First-principles data

Li₅Fe₂Mn₅O₁₂ [C2]
functional: PBE+U
remark: another spin order may be lower
total spin moment: 4.01 μB per formula unit

Ti₂Sn₃O₁₀ [P2₁]
functional: HSE
net magnetic moment: 0.00 μB per formula unit

Zr₃Tl₂C₂ [P3̄m1]
functional: r²SCAN
magnetic moment per formula unit: 0.00 μB

LaAuO₃ [Pbcm]
functional: GGA-PBEsol
total spin moment: 0.00 μB per formula unit

SrBrCl [Pnma]
functional: r²SCAN
net magnetic moment per f.u.: 0.00 μB

Rb₂CuCr₄O₁₄·2H₂O [P1̄]
functional: r2SCAN+U
magnetic moment: 1.00 μB per formula unit

Y₃H₂Te₃ [R3̄m]
functional: r2SCAN+rVV10
magnetic moment per formula unit: 0.00 μB

Mg₃ZnO₄ [P4̄3m]
functional: r²SCAN
total magnetic moment: 0.00 μB per formula unit

CsCuCrCl₆ [C2]
functional: r2SCAN+U+rVV10
magnetic moment: 0.00 μB per formula unit

CuCdGaS₃ [C222₁]
functional: r²SCAN
total spin moment: 0.00 μB/formula unit

Na2Mg5HfTa4Ru4 [P4mm]
functional: GGA-PBEsol
net magnetic moment: 0.00 μB per formula unit

MgMo₃S₄ [P1̄]
functional: r2SCAN+rVV10
total magnetic moment: 0.00 μB per formula unit

Sb₂Te₂S [Pnma]
functional: r2SCAN+rVV10
total spin moment: 0.00 μB/formula unit

LiBOF2 [Cmc21]
functional: GGA-PBE
total spin moment per formula unit: 0.00 μB

RhPb₂ [I4/mcm]
functional: r²SCAN
total magnetic moment per formula unit: 0.00 μB

CsCdVBr6 [C2]
functional: r2SCAN+U+rVV10
total magnetic moment: 0.00 μB per formula unit

ThRu₃Be₂ [P6/mmm]
functional: GGA-PBEsol
magnetic moment per formula unit: 0.00 μB

beta-GeS₂
functional: r2SCAN+rVV10
magnetic moment: 0.00 μB/formula unit

Fe2Mo3O8 [P63mc]
functional: HSEsol
remark: in its own antiferromagnetic order
magnetic moment: 0.00 μB/formula unit

Ca₃Sn₂N₂ [I4/mmm]
functional: HSE
net magnetic moment: 0.00 μB/formula unit

Y2HgTe [Cmcm]
functional: r2SCAN+rVV10
total magnetic moment: 0.00 μB per formula unit

CdBrCl [Pnma]
functional: r2SCAN+D4
net moment per formula unit: 0.00 μB

HfS2 [Fd-3m]
functional: r2SCAN+D4
total spin moment per formula unit: 0.00 μB

Tl₂MgMnO₆ [R3̄]
functional: r²SCAN
magnetic moment per formula unit: 0.00 μB